| Crystal | Symmetry | Case | Functional | Surface ionization potential (IP) [eV] |
|---|---|---|---|---|
| YInO3 | Pnma | (001) surface, 8.2 Å film | HSE06 | 6.82 |
| monoclinic MgCu$_{2}$SiSe$_{3}$Te | Cm | (010) slab, 4.1-Å-thick slab | PBEsol | 5.50 |